Computed values

Q: What does HSE06 give for rhenium incorporated on the tungsten sublattice (Re_W) (next to 8 V and 6 W) in TaV₂W₃ (P4/mmm, tetragonal) (1/12 substitution) (remark: doubtful: it includes the strain energy of another functional's geometry)?
A: The substitution energy is -1.02 eV.

Task: estimate the r²SCAN+rVV10 result for C₁₅H₁₄INO (P2₁, monoclinic).
Answer: electrons per atom (filled shells, C 2p) 2.8, band centre from the valence band top (filled shells, C 2p) -5.42 eV, electrons per atom (filled shells, H 1s) 0.7, band centre from the valence band top (filled shells, H 1s) -5.94 eV, electrons per atom (filled shells, O 2p) 4.2 and band centre from the valence band top (filled shells, O 2p) -4.91 eV

Q: What does HSE06 give for β-HfNBr (R-3m)?
A: The computed least direct gap is 3.49 eV and the computed band gap with spin-orbit coupling is 2.76 eV.

Q: What does PBEsol give for Cu₂InGaTe₄ (I4̄2m, tetragonal)?
A: The formation energy is -0.22 eV/atom.

Q: What does r2SCAN give for YbIrGe₃ (I4mm, tetragonal)?
A: The nearest neighbours (Ir–Ge) is 2.36 Å and the nearest neighbours (Yb–Ge) is 3.20 Å.

Task: estimate the r²SCAN+rVV10 result for the (0 0 1) facet of CoSn₄ (I4₁/acd, tetragonal) (11.5 Å thick layer).
Answer: surface energy 0.78 J/m2

Task: estimate the r2SCAN result for LiSr₃As₂H (Pnma, orthorhombic) (temperature: 600 K).
Answer: frequency below which heat is carried (50%) 51 cm-1 and frequency below which heat is carried (90%) 109 cm-1

Q: What does SevenNet-l3i5 (machine-learned potential) give for TaTiC (R3m)?
A: The shear modulus (Hill average) is 63.41 GPa, the Young's modulus (Hill average) is 168.6 GPa, the elastic constant C11 is 268.7 GPa, the elastic constant C12 is 133.2 GPa, the elastic constant C13 is 111.1 GPa and the elastic constant C33 is 238.7 GPa.

Q: What does rev-vdW-DF2 give for LaNiPdAs₂ (I4̄m2, tetragonal) (+1.5% (110) biaxial strain)?
A: The lowest optical phonon at the zone centre (negative if imaginary) is -45.93 cm⁻¹.

Task: estimate the r2SCAN result for Ba₃Mg₈Ag₃ (Immm, orthorhombic).
Answer: plasma frequency 3.26 eV, rms Fermi velocity 4.76 ×10⁵ m/s, resistivity times mean free path 24.3 ×10⁻¹⁶ Ω m², lowest plasma frequency 2.99 eV, highest plasma frequency 3.40 eV and resistivity times mean free path along best axis 22.4 ×10⁻¹⁶ Ω m²

Q: What does HSE06 give for MgY2ScO (P4/mmm)?
A: The lowest optical phonon at the zone centre (negative if imaginary) is 114.0 cm⁻¹.

Task: estimate the HSE06 result for YFeH₄ (Cmcm, orthorhombic).
Answer: computed band gap 0.14 eV